We ran r2SCAN+SOC on In₃AsP₂ [Cc] (remark: The undoped crystal's own electrons and holes change the coefficient by 10 μV/K or more up to 10¹⁸ per cm³ at 900 K, and the second set's often at heavier doping and lower temperature too. Those values hang on the gap, and on giving electrons and holes the same relaxation time. r2SCAN usually makes a gap too narrow. HSE06 gives these bands a gap of 1.02 eV) and found that its intrinsic σ/τ along the most conductive axis at 600 K is 0.0035 ×10¹⁸ per Ω m s, its intrinsic σ/τ along the most conductive axis at 900 K is 0.066 ×10¹⁸ per Ω m s, its second-largest principal value of intrinsic σ/τ at 600 K is 0.0035 ×10¹⁸ per Ω m s, its second-largest principal value of intrinsic σ/τ at 900 K is 0.066 ×10¹⁸ per Ω m s, its smallest principal value of intrinsic σ/τ at 600 K is 0.0035 ×10¹⁸ per Ω m s and its smallest principal value of intrinsic σ/τ at 900 K is 0.065 ×10¹⁸ per Ω m s.

When Pt3Ge [I4/mcm] is calculated with r2SCAN+SOC (remark: The undoped crystal's own electrons and holes change the coefficient by 10 μV/K or more up to 10²¹ per cm³ at 300 K, up to 10²¹ at 600 K and up to 10²¹ at 900 K, and the second set's often at heavier doping and lower temperature too. Those values hang on the overlap, and on giving electrons and holes the same relaxation time. HSE06 gives these bands no gap), the σaa/τ at zero doping and T = 300 K is 32 ×10¹⁸ per Ω m s, the σaa/τ at zero doping and T = 600 K is 45 ×10¹⁸ per Ω m s, the σaa/τ at zero doping and T = 900 K is 59 ×10¹⁸ per Ω m s, the σc/τ (undoped, 300 K) is 40 ×10¹⁸ per Ω m s, the σc/τ (undoped, 600 K) is 48 ×10¹⁸ per Ω m s and the σc/τ (undoped, 900 K) is 56 ×10¹⁸ per Ω m s.

We ran HSE06+SOC on HgCdTeS [R3m] and found that its σaa/τ at zero doping and T = 300 K is 0.42 ×10¹⁸ per Ω m s, its σaa/τ at zero doping and T = 600 K is 1.4 ×10¹⁸ per Ω m s, its σaa/τ at zero doping and T = 900 K is 2.6 ×10¹⁸ per Ω m s, its σc/τ (undoped, 300 K) is 0.12 ×10¹⁸ per Ω m s, its σc/τ (undoped, 600 K) is 0.56 ×10¹⁸ per Ω m s and its σc/τ (undoped, 900 K) is 1.2 ×10¹⁸ per Ω m s.

When RuPSe [P2₁/c] is calculated with r2SCAN+SOC (remark: The undoped crystal's own electrons and holes change the coefficient by 10 μV/K or more up to 10¹⁹ per cm³ at 600 K and up to 10²⁰ at 900 K, and the second set's often at heavier doping and lower temperature too. Those values hang on the gap, and on giving electrons and holes the same relaxation time. r2SCAN usually makes a gap too narrow. HSE06 gives these bands a gap of 0.81 eV), the intrinsic σ/τ at room temperature is 0.0035 ×10¹⁸ per Ω m s, the intrinsic σ/τ at 600 K is 0.23 ×10¹⁸ per Ω m s and the intrinsic σ/τ at 900 K is 1.2 ×10¹⁸ per Ω m s.

We ran r2SCAN+SOC on ThCr₂B₆ [Immm] (remark: The undoped crystal's own electrons and holes change the coefficient by 10 μV/K or more up to 10²¹ per cm³ at 300 K, up to 10²¹ at 600 K and up to 10²¹ at 900 K, and the second set's often at heavier doping and lower temperature too. Those values hang on the overlap, and on giving electrons and holes the same relaxation time. r2SCAN can close a real gap) and found that its intrinsic σ/τ at room temperature is 230 ×10¹⁸ per Ω m s, its intrinsic σ/τ at 600 K is 240 ×10¹⁸ per Ω m s and its intrinsic σ/τ at 900 K is 240 ×10¹⁸ per Ω m s.

When CdBe₄Te₅ [I4̄m2] is calculated with r2SCAN+SOC, the σaa/τ at zero doping and T = 900 K is 5e-05 ×10¹⁸ per Ω m s.

When Ba₂GaSnP [P2₁/m] is calculated with HSE06+SOC, the intrinsic σ/τ along the most conductive axis at room temperature is 0.057 ×10¹⁸ per Ω m s, the intrinsic σ/τ along the most conductive axis at 600 K is 1.6 ×10¹⁸ per Ω m s, the intrinsic σ/τ along the most conductive axis at 900 K is 6.0 ×10¹⁸ per Ω m s, the second-largest principal value of intrinsic σ/τ at room temperature is 0.017 ×10¹⁸ per Ω m s, the second-largest principal value of intrinsic σ/τ at 600 K is 0.44 ×10¹⁸ per Ω m s and the second-largest principal value of intrinsic σ/τ at 900 K is 1.5 ×10¹⁸ per Ω m s.

When SrCa₃Sn₂ [Pmc2₁] is calculated with HSE06+SOC, the σaa/τ at zero doping and T = 300 K is 3.6e-05 ×10¹⁸ per Ω m s, the σaa/τ at zero doping and T = 600 K is 0.023 ×10¹⁸ per Ω m s, the σaa/τ at zero doping and T = 900 K is 0.26 ×10¹⁸ per Ω m s, the intrinsic b-axis conductivity per unit relaxation time (σb/τ) at room temperature is 1.1e-05 ×10¹⁸ per Ω m s, the intrinsic b-axis conductivity per unit relaxation time (σb/τ) at T = 600 K is 0.011 ×10¹⁸ per Ω m s and the intrinsic b-axis conductivity per unit relaxation time (σb/τ) at T = 900 K is 0.14 ×10¹⁸ per Ω m s.

We ran r2SCAN+SOC on Ag₂CO₃ [P2₁/m] (remark: The undoped crystal's own electrons and holes change the coefficient by 10 μV/K or more up to 10¹⁸ per cm³ at 600 K and up to 10¹⁹ at 900 K, and the second set's often at heavier doping and lower temperature too. Those values hang on the gap, and on giving electrons and holes the same relaxation time. r2SCAN usually makes a gap too narrow. HSE06 gives these bands a gap of 1.87 eV) and found that its intrinsic σ/τ at 600 K is 0.0035 ×10¹⁸ per Ω m s and its intrinsic σ/τ at 900 K is 0.085 ×10¹⁸ per Ω m s.

We ran r2SCAN+SOC on Sb₂Se₃ [Fdd2] (remark: The undoped crystal's own electrons and holes change the coefficient by 10 μV/K or more up to 10¹⁸ per cm³ at 300 K, up to 10¹⁹ at 600 K and up to 10²⁰ at 900 K, and the second set's often at heavier doping and lower temperature too. Those values, of which some even have their sign reversed, hang on the gap, and on giving electrons and holes the same relaxation time. r2SCAN usually makes a gap too narrow. HSE06 gives these bands a gap of 0.39 eV) and found that its σc/τ (undoped, 300 K) is 0.0074 ×10¹⁸ per Ω m s, its σc/τ (undoped, 600 K) is 0.14 ×10¹⁸ per Ω m s and its σc/τ (undoped, 900 K) is 0.55 ×10¹⁸ per Ω m s.

When AgCuO2 [C2/m] is calculated with r2SCAN+SOC (remark: The undoped crystal's own electrons and holes change the coefficient by 10 μV/K or more up to 10²⁰ per cm³ at 300 K, up to 10²¹ at 600 K and up to 10²¹ at 900 K, and the second set's often at heavier doping and lower temperature too. Those values, of which some even have their sign reversed, hang on the overlap, and on giving electrons and holes the same relaxation time. r2SCAN can close a real gap. HSE06 gives these bands a gap of 0.83 eV), the intrinsic σ/τ at room temperature is 9.9 ×10¹⁸ per Ω m s, the intrinsic σ/τ at 600 K is 23 ×10¹⁸ per Ω m s and the intrinsic σ/τ at 900 K is 37 ×10¹⁸ per Ω m s.

When HgCdS₂ [R3m] is calculated with r2SCAN+SOC (remark: The undoped crystal's own electrons and holes change the coefficient by 10 μV/K or more up to 10¹⁸ per cm³ at 600 K and up to 10¹⁹ at 900 K, and the second set's often at heavier doping and lower temperature too. Those values, of which some even have their sign reversed, hang on the gap, and on giving electrons and holes the same relaxation time. r2SCAN usually makes a gap too narrow. HSE06 gives these bands a gap of 1.11 eV), the σaa/τ at zero doping and T = 300 K is 9.2e-05 ×10¹⁸ per Ω m s, the σaa/τ at zero doping and T = 600 K is 0.037 ×10¹⁸ per Ω m s, the σaa/τ at zero doping and T = 900 K is 0.33 ×10¹⁸ per Ω m s, the σc/τ (undoped, 300 K) is 7.6e-05 ×10¹⁸ per Ω m s, the σc/τ (undoped, 600 K) is 0.031 ×10¹⁸ per Ω m s and the σc/τ (undoped, 900 K) is 0.28 ×10¹⁸ per Ω m s.

We ran r2SCAN+SOC on Rb₃Au₃Sb₂ [R3̄m] (remark: The undoped crystal's own electrons and holes change the coefficient by 10 μV/K or more up to 10¹⁸ per cm³ at 900 K, and the second set's often at heavier doping and lower temperature too. Those values hang on the gap, and on giving electrons and holes the same relaxation time. r2SCAN usually makes a gap too narrow. HSE06 gives these bands a gap of 1.46 eV) and found that its intrinsic σ/τ at 900 K is 0.0069 ×10¹⁸ per Ω m s.

We ran HSE06+SOC on FeRuP₄ [P2/m] and found that its intrinsic σ/τ at 600 K is 0.00018 ×10¹⁸ per Ω m s and its intrinsic σ/τ at 900 K is 0.012 ×10¹⁸ per Ω m s.

We ran r2SCAN+SOC on Ag₃PS₄ [P4̄3n] (remark: The undoped crystal's own electrons and holes change the coefficient by 10 μV/K or more up to 10¹⁸ per cm³ at 900 K, and the second set's often at heavier doping and lower temperature too. Those values hang on the gap, and on giving electrons and holes the same relaxation time. r2SCAN usually makes a gap too narrow. HSE06 gives these bands a gap of 1.86 eV) and found that its intrinsic σ/τ at 900 K is 0.0059 ×10¹⁸ per Ω m s.

We ran HSE06+SOC on KSb₂ [C2/m] and found that its intrinsic σ/τ along the most conductive axis at 600 K is 0.048 ×10¹⁸ per Ω m s, its intrinsic σ/τ along the most conductive axis at 900 K is 0.66 ×10¹⁸ per Ω m s, its second-largest principal value of intrinsic σ/τ at 600 K is 0.014 ×10¹⁸ per Ω m s, its second-largest principal value of intrinsic σ/τ at 900 K is 0.16 ×10¹⁸ per Ω m s, its smallest principal value of intrinsic σ/τ at 600 K is 0.0058 ×10¹⁸ per Ω m s and its smallest principal value of intrinsic σ/τ at 900 K is 0.080 ×10¹⁸ per Ω m s.